AM05 gives rhombohedral sodium lithium osmium oxide Na2LiOs2O6 in No. 148 a unit cell volume (hexagonal axes) of 361.0 Å³, a number of formula units Z of 3 and a volume per atom of 10.94 Å³.
DFT-r2SCAN gives tetragonal Ca2MgNi4Al3 intermetallic in No. 115 a cell volume of 172.1 Å³ and a number of atoms in the cell of 10.
PBEsol+D3 predicts that trigonal tin zinc selenide SnZnSe2 in No. 156 has a unit-cell volume (Z = 2) of 212.8 Å³.
DFT (LDA) predicts that BaY2N2 in I4/mmm has a unit cell volume (10 atoms) of 209.1 Å³.